DFT results

We ran MACE-MPA-0+D3(BJ) (machine-learned potential) on calcium stannate (CaSnO3) (space group R3m, #160) and found that its cell volume (hexagonal axes, 15 atoms) is 201.9 Å³ and its volume per atom is 13.46 Å³.